First-principles data

At the PET-OMat-S (machine-learned potential) level, rhombohedral GaGeSi6 in R3 shows a conventional cell volume (hexagonal axes) of 458.1 Å³, a number of atoms in the cell of 24 and a volume per atom of 19.09 Å³.